Crystal	Space group	Functional	Result
C6H13Cl2CoN5O4	P-1	r2SCAN+rVV10	electron density of states mass 10 m_e; effective density of conduction states at 300 K 7.9e+20 per cm³; distance to the next conduction band of its spin 0.00 eV; hole density of states mass 23 m_e; effective density of valence states at 300 K 2.8e+21 per cm³; distance to the next valence band of its spin 0.00 eV
K3Ca2OsO6	C2/m	r2SCAN meta-GGA	electron density of states mass 13 m_e; effective density of conduction states at 300 K 1.2e+21 per cm³; distance to the next conduction band of its spin 0.00 eV; hole mass 8.4 m_e; hole density of states mass 15 m_e; effective density of valence states at 300 K 1.4e+21 per cm³
PdBrF	R-3m, rhombohedral	r2SCAN+rVV10	electron density of states mass 1.2 m_e; effective density of conduction states at 300 K 3.2e+19 per cm³; distance to the next conduction band 0.30 eV; hole mass 24 m_e; hole density of states mass 25 m_e; effective density of valence states at 300 K 3.1e+21 per cm³
MnTlNa2Cl8	P-1, triclinic	r2SCAN+U+rVV10	electron density of states mass 9.2 m_e; effective density of conduction states at 300 K 7e+20 per cm³; distance to the next conduction band of its spin 1.08 eV; distance to the conduction bottom of the other spin 1.02 eV; hole mass 4.4 m_e; hole density of states mass 4.1 m_e